DFT results

1. BaRhWO$_{6}$ [P312, no. 149]: PBEsol volume of the conventional unit cell 134.5 Å³, number of atoms in the cell 9
2. SnPb$_{3}$Se$_{2}$Te$_{2}$ [Fmm2, no. 42]: B3LYP volume of the conventional unit cell 1123 Å³, number of atoms in the cell 32
3. KO3 [I4/mcm]: PBEsol volume of the conventional unit cell (32 atoms) 527.7 Å³
4. PdS$_{6}$Br$_{2}$ [P$\bar{1}$, no. 2]: r2SCAN+rVV10 volume of the conventional unit cell (9 atoms) 212.4 Å³, volume per atom 23.60 Å³
5. Ge3Si7 [R3m]: r2SCAN-L volume of the conventional unit cell (hexagonal axes) 622.6 Å³, number of formula units Z 3
6. SnSc$_{2}$Se$_{4}$ [R$\bar{3}$m, no. 166]: rev-vdW-DF2 volume of the conventional unit cell (hexagonal axes) 527.4 Å³, number of formula units Z 3
7. TiWO$_{5}$ [Cm, no. 8]: r2SCAN volume of the conventional unit cell 184.1 Å³, number of formula units Z 2
8. Fe$_{2}$HfSe$_{4}$ [R$\bar{3}$m, no. 166]: r2SCAN+rVV10 volume of the conventional unit cell (hexagonal axes) 478.2 Å³, number of formula units Z 3, volume per atom 22.77 Å³
9. CaBiO$_{3}$ [P2$_{1}$/c, no. 14]: HSE06 volume of the conventional unit cell (Z = 4) 285.9 Å³
10. Mn$_{3}$Fe [Pm$\bar{3}$m, no. 221]: mBEEF volume of the conventional unit cell (Z = 1) 40.19 Å³
11. Hf$_{3}$C$_{2}$N [I4/mmm, no. 139]: optB88-vdW volume of the conventional unit cell (Z = 2) 148.0 Å³
12. K$_{3}$CrBr$_{6}$ [P2$_{1}$/c, no. 14]: r2SCAN+U+rVV10 volume of the conventional unit cell 631.0 Å³, number of atoms in the cell 20